Within r2SCAN, rhombohedral YFeO3 (yttrium iron oxide) [R-3c] is found to have a maximum atomic magnetic moment μ_max of 3.80 μB, a μ0M of 0.00 T and an energetic preference for ferromagnetism over the lowest-lying alternative ordering of -307 meV per magnetic atom. Experimentally, YFeO3 (orthorhombic perovskite, Pnma) has a saturation magnetisation of 0.0106 T (293 K, canted magnetic structure).
trigonal NiCoMnMo4B7N7SeS7Cl6 [P-3] was studied in HSE06, where its theoretical band gap equals 1.58 eV.
rhombohedral ordered Sn0.5Ge0.5Se0.5Te0.5 [R3m] (under biaxial strain of +2% in the (10-10) plane, other dimensions fixed) was studied in HSE06, where its theoretical smallest direct gap equals 0.769 eV, its E_strained − E_unstrained equals 4.964 meV per atom and its average in-plane stress (tensile positive) equals 1.491 GPa.
a (011)-oriented orthorhombic Li-Fe-Ru-Al compound LiFe2Ru6Al3 surface [Immm] was studied in r2SCAN, where its γ_surf equals 2.44 J m⁻².
Within r2SCAN with HSE06 band edges, Cl on S's site in SrCuSF [P4/nmm] (in the growth that favours it most) is found to have a defect formation enthalpy with the Fermi energy at midgap of 1.88 eV.
a (100)-oriented monoclinic YAsP4 surface [P2_1/m] (top layer Y, then As) was studied in r2SCAN, where its filled surface-state level above Ev equals 0.33 eV and its mean in-plane tensile surface stress equals -1.4 N/m.
tetragonal Ba3Pb5O8 (barium lead oxide) [I4mm] was studied in rSCAN, where its strong-absorption onset (α = 10 μm⁻¹) equals 2.818 eV, its reflectivity at 589 nm equals 21.70 %, its 589 nm refractive index equals 2.744, its optical constant k at λ = 589 nm equals 0.006, its 193 nm refractive index equals 1.599 and its optical constant k at λ = 193 nm equals 1.578.
Within PBEsol, NiAs-type MgTe [P6_3/mmc] is found to have a total (electronic + ionic) dielectric constant of 19.1. When MgTe (β, wurtzite, P63mc) is measured, the static permittivity is 6.1.